Simulation summary

ordered W0.5Mo0.5Se2 [Cmm2, no. 35], molybdenum on the tungsten site, growth conditions most conducive to defect formation by r2SCAN+rVV10 with HSE06 band edges => formation energy with Fermi level at valence band top (charge 0) -0.03 eV, formation energy with Fermi level at valence band top (charge -2) 3.75 eV
CaGaO(BO3) [Ccc2], La on Ca's site, in the growth that favours it most by r2SCAN with HSE06 band edges => formation energy with Fermi level at valence band top (charge +1) -3.15 eV, formation energy with Fermi level at valence band top (charge -1) 6.76 eV
ordered MgSe0.5S0.5 [R-3m, no. 166], selenium on the sulfur site, growth conditions most conducive to defect formation by r2SCAN with HSE06 band edges => formation energy with Fermi level at valence band top (charge 0) -0.08 eV
Al7BN8 [Cm, no. 8], arsenic interstitial, growth conditions most conducive to defect formation by r2SCAN with HSE06 band edges => formation energy with Fermi level at valence band top (charge -1) 9.49 eV, formation energy with Fermi level at valence band top (charge -2) 13.88 eV
gamma-Y2Si2O7 [P21/c], O vacancy, site 2a at 0 0 0, in the growth that favours it most by r2SCAN with HSE06 band edges (remark: further charges may be stable) => formation energy with Fermi level at valence band top (charge +2) -6.23 eV, formation energy with Fermi level at valence band top (charge 0) 1.38 eV
zincblende InP [F-43m, no. 216], missing indium atom, growth conditions most conducive to defect formation by r2SCAN+rVV10 with HSE06 band edges (remark: further charges may be stable) => formation energy with Fermi level at valence band top (charge +1) 2.00 eV, formation energy with Fermi level at valence band top (charge 0) 3.12 eV, formation energy with Fermi level at valence band top (charge -1) 4.38 eV, formation energy with Fermi level at valence band top (charge -3) 6.10 eV
matlockite-type SrClF [P4/nmm, no. 129], missing chlorine atom, growth conditions most conducive to defect formation by r2SCAN with HSE06 band edges => formation energy with Fermi level at valence band top (charge +1) -5.03 eV, formation energy with Fermi level at valence band top (charge 0) 0.50 eV, formation energy with Fermi level at valence band top (charge -1) 7.10 eV
chalcopyrite ZnSnN2 [I-42d, no. 122], missing zinc atom, chemical potentials set by the host's decomposition products by r2SCAN with HSE06 band edges (remark: further charges may be stable) => formation energy with Fermi level at valence band top (charge +4) 3.55 eV, formation energy with Fermi level at valence band top (charge +3) 3.94 eV, formation energy with Fermi level at valence band top (charge +2) 3.40 eV, formation energy with Fermi level at valence band top (charge 0) 5.55 eV, formation energy with Fermi level at valence band top (charge -2) 7.38 eV
Ba3SrSb2O9 [P-1, no. 2], lanthanum substituting for strontium, Wyckoff position 1b at (0, 0, 0.5), most favourable chemical potential limit for the defect by r2SCAN with HSE06 band edges (remark: further charges may be stable) => formation energy with Fermi level at valence band top (charge +1) -3.03 eV
Na3As-type Rb3Sb, barium substituting for rubidium, 4f (1/3, 2/3, z) with z = 0.58, growth limit where the defect's ΔHf is lowest by r2SCAN+rVV10 with HSE06 band edges => formation energy with Fermi level at valence band top (charge +1) -0.32 eV, formation energy with Fermi level at valence band top (charge 0) 0.31 eV
sulvanite-type Cu3NbTe4, interstitial niobium, growth conditions most conducive to defect formation by r2SCAN+rVV10 with HSE06 band edges => formation energy with Fermi level at valence band top (charge +3) 1.02 eV, formation energy with Fermi level at valence band top (charge +2) 1.00 eV, formation energy with Fermi level at valence band top (charge +1) 1.35 eV, formation energy with Fermi level at valence band top (charge 0) 2.38 eV, formation energy with Fermi level at valence band top (charge -1) 3.71 eV
AgBi3O2(PO4)2 [P1], C on O's site, site 1a at 0.21 0.51 0.73, in equilibrium with the phases into which the crystal would decompose by r2SCAN with HSE06 band edges (remark: further charges may be stable) => formation energy with Fermi level at valence band top (charge 0) 10.96 eV, formation energy with Fermi level at valence band top (charge -1) 12.47 eV, formation energy with Fermi level at valence band top (charge -2) 14.05 eV
Ge2SiAs3 [C2/m, no. 12], selenium substituting for arsenic, 4i, frac. coords. 0.34 0 0.33, growth conditions minimizing the defect's E_form by r2SCAN+rVV10 with HSE06 band edges => formation energy with Fermi level at valence band top (charge +1) 0.41 eV, formation energy with Fermi level at valence band top (charge 0) 1.47 eV, formation energy with Fermi level at valence band top (charge -1) 2.66 eV
Ag2GeO3 [P212121, no. 19], hydrogen interstitial, chemical potentials set by the host's decomposition products by r2SCAN with HSE06 band edges => formation energy with Fermi level at valence band top (charge +1) 0.00 eV, formation energy with Fermi level at valence band top (charge 0) 1.22 eV
La3MgAlS7 [P63, no. 173], hydrogen interstitial, growth conditions most conducive to defect formation by r2SCAN with HSE06 band edges (remark: further charges may be stable) => formation energy with Fermi level at valence band top (charge +1) -0.15 eV, formation energy with Fermi level at valence band top (charge -1) 3.70 eV
BaTi2O5 [Pnma, no. 62], missing titanium atom, Wyckoff position 4c at (0.15, 0.25, 0.59), growth conditions giving the defect its lowest formation energy by r2SCAN with HSE06 band edges => formation energy with Fermi level at valence band top (charge +3) 1.46 eV, formation energy with Fermi level at valence band top (charge +2) 2.30 eV, formation energy with Fermi level at valence band top (charge +1) 3.23 eV, formation energy with Fermi level at valence band top (charge 0) 4.46 eV, formation energy with Fermi level at valence band top (charge -1) 6.47 eV
CuBeGaSe3 [Cm, no. 8], aluminum substituting for beryllium, growth conditions most conducive to defect formation by r2SCAN with HSE06 band edges (remark: further charges may be stable) => formation energy with Fermi level at valence band top (charge +1) -0.23 eV, formation energy with Fermi level at valence band top (charge -1) 3.44 eV
black P [Cmce], interstitial Li, in the growth that favours it most by r2SCAN+rVV10 with HSE06 band edges => formation energy with Fermi level at valence band top (charge +1) 0.76 eV, formation energy with Fermi level at valence band top (charge 0) 1.15 eV
SrWON2 [P1, no. 1], missing strontium atom, 1a site at x = 0.49, y = 0.53, z = 0.48, in equilibrium with the competing phases the host would decompose into by r2SCAN with HSE06 band edges => formation energy with Fermi level at valence band top (charge +2) 2.16 eV, formation energy with Fermi level at valence band top (charge 0) 4.52 eV, formation energy with Fermi level at valence band top (charge -2) 5.62 eV
Fr2ZrW3O12 [C2, no. 5], aluminum substituting for zirconium, growth conditions most conducive to defect formation by r2SCAN with HSE06 band edges (remark: further charges may be stable) => formation energy with Fermi level at valence band top (charge +2) -1.02 eV, formation energy with Fermi level at valence band top (charge 0) 2.02 eV, formation energy with Fermi level at valence band top (charge -1) 3.06 eV
ilmenite-type LiNbO3, hydrogen interstitial, growth conditions most conducive to defect formation by r2SCAN with HSE06 band edges (remark: further charges may be stable) => formation energy with Fermi level at valence band top (charge +1) -2.59 eV, formation energy with Fermi level at valence band top (charge -1) 5.56 eV
Ag2SiO3 [P212121, no. 19], missing silicon atom, chemical potentials set by the host's decomposition products by r2SCAN with HSE06 band edges => formation energy with Fermi level at valence band top (charge -3) 7.37 eV, formation energy with Fermi level at valence band top (charge -4) 10.27 eV
Ge3O4 [P42/mbc], F on O's site, site 8g at 0.33 0.83 0.25, in the growth that favours it most by r2SCAN with HSE06 band edges => formation energy with Fermi level at valence band top (charge +1) -0.63 eV, formation energy with Fermi level at valence band top (charge 0) 1.66 eV, formation energy with Fermi level at valence band top (charge -1) 3.34 eV
Zr2N2Se [P63/mmc, no. 194], carbon substituting for nitrogen, growth conditions most conducive to defect formation by r2SCAN with HSE06 band edges => formation energy with Fermi level at valence band top (charge +3) 1.57 eV, formation energy with Fermi level at valence band top (charge +2) 1.63 eV, formation energy with Fermi level at valence band top (charge 0) 1.88 eV, formation energy with Fermi level at valence band top (charge -1) 2.15 eV